Compound & Space group & experimental value & Functional & Result \\
\hline
Y-Au-Al compound Y3Au4Al2 & Amm2 & - & r²SCAN & shear elastic modulus 26.8 GPa; Young's modulus of elasticity 74.0 GPa; Poisson's ratio σ 0.38; density 9.75 g cm⁻³; incompressibility K 103 GPa; universal anisotropy index A^U 6.9 \\
nickel osmium telluride Ni2OsTe6 & P-31m & - & DFT-LDA & shear elastic modulus 24 GPa; Young's modulus of elasticity 65 GPa \\
NbNiB & Cmcm & - & r²SCAN & shear elastic modulus 149 GPa; Young's modulus of elasticity 374 GPa; Poisson's ratio σ 0.25; density 8.11 g cm⁻³; incompressibility K 255 GPa; universal anisotropy index A^U 0.36 \\
palladium gold arsenide Pd5AuAs2 & Immm & - & r²SCAN & shear elastic modulus 27.2 GPa; Young's modulus of elasticity 76.7 GPa; Poisson's ratio σ 0.41; density 11.1 g cm⁻³; incompressibility K 144 GPa; universal anisotropy index A^U 2.0 \\
Ti3CBi & Cmcm & - & r²SCAN & shear elastic modulus 56 GPa; Young's modulus of elasticity 146 GPa \\
palladium copper boride Pd4Cu5B & C2/m & - & r²SCAN & shear elastic modulus 31.7 GPa; Young's modulus of elasticity 89.4 GPa; Poisson's ratio σ 0.41; density 9.85 g cm⁻³; incompressibility K 163 GPa; universal anisotropy index A^U 5.8 \\
CoGeS3 & I41/amd & - & r²SCAN & shear elastic modulus 10 GPa; Young's modulus of elasticity 26 GPa \\
Y-Pd-Ag compound Y2Pd2Ag & P4/mbm & - & r²SCAN & shear elastic modulus 28.8 GPa; Young's modulus of elasticity 78.2 GPa; Poisson's ratio σ 0.36; density 7.72 g cm⁻³; incompressibility K 90.8 GPa; universal anisotropy index A^U 0.41 \\
Hf-Ni-Ga compound Hf2Ni9Ga & P4/mmm & - & r²SCAN & shear elastic modulus 93.8 GPa; Young's modulus of elasticity 243 GPa; Poisson's ratio σ 0.30; density 10.9 g cm⁻³; incompressibility K 200 GPa; universal anisotropy index A^U 0.60 \\
Ca4PdAu & P4/mmm & - & r²SCAN & shear elastic modulus 12.8 GPa; Young's modulus of elasticity 34.5 GPa; Poisson's ratio σ 0.34; density 4.29 g cm⁻³; incompressibility K 37.0 GPa; universal anisotropy index A^U 3.8 \\
Pd-Pt-Al compound Pd3PtAl4 & I4/mmm & - & r²SCAN & shear elastic modulus 57 GPa; Young's modulus of elasticity 154 GPa \\
tantalum arsenide & P-6m2 & - & r²SCAN & shear elastic modulus 113 GPa; Young's modulus of elasticity 282 GPa \\
Hf2ZrC2N & P4/nmm & - & r²SCAN & shear elastic modulus 193 GPa; Young's modulus of elasticity 461 GPa \\
yttrium cobalt gallium germanide Y2CoGa4Ge2 & I4/mmm & - & r²SCAN & shear elastic modulus 58.4 GPa; Young's modulus of elasticity 145 GPa; Poisson's ratio σ 0.24; density 6.62 g cm⁻³; incompressibility K 92.4 GPa; universal anisotropy index A^U 0.09 \\
Hf-Ti-Ru compound Hf2TiRu3 & P4/mmm & - & r²SCAN & shear elastic modulus 108 GPa; Young's modulus of elasticity 277 GPa; Poisson's ratio σ 0.28; density 12.2 g cm⁻³; incompressibility K 214 GPa; universal anisotropy index A^U 0.40 \\
yttrium ruthenium oxide Y2RuO6 & P21/c & - & r²SCAN & shear elastic modulus 46 GPa; Young's modulus of elasticity 116 GPa \\
CaIrSiO6 & P-31c & - & r²SCAN & shear elastic modulus 65.6 GPa; Young's modulus of elasticity 169 GPa; Poisson's ratio σ 0.29; density 5.61 g cm⁻³; incompressibility K 118 GPa; universal anisotropy index A^U 0.96 \\
Sc3AsS2 & Immm & - & r²SCAN & shear elastic modulus 62.3 GPa; Young's modulus of elasticity 155 GPa \\
Hf3Co4Be7Si & Fm-3m & - & r²SCAN & shear elastic modulus 95 GPa; Young's modulus of elasticity 238 GPa \\
calcium copper rhodium fluoride CaCuRhF6 & P42nm & - & r²SCAN & shear elastic modulus 19.3 GPa; Young's modulus of elasticity 54.1 GPa; Poisson's ratio σ 0.40; density 4.41 g cm⁻³; incompressibility K 85.8 GPa; universal anisotropy index A^U 2.3 \\
SrMg2N2 & P-3m1 & - & r²SCAN & shear elastic modulus 78 GPa; Young's modulus of elasticity 186 GPa \\
SrLaAg3 & Cmcm & - & r²SCAN & shear elastic modulus 16.2 GPa; Young's modulus of elasticity 43.4 GPa; Poisson's ratio σ 0.34; density 6.60 g cm⁻³; incompressibility K 42.5 GPa; universal anisotropy index A^U 0.47 \\
lanthanum hafnium oxide & Cmc21 & La2Hf2O7 (pyrochlore, Fd-3m): density 7.84 g/cm³ & r²SCAN & shear elastic modulus 61.0 GPa; Young's modulus of elasticity 156 GPa; Poisson's ratio σ 0.28; density 7.74 g cm⁻³; incompressibility K 105 GPa; universal anisotropy index A^U 1.9 \\
actinium oxychloride & P4/nmm & - & r²SCAN & shear elastic modulus 34 GPa; Young's modulus of elasticity 89 GPa \\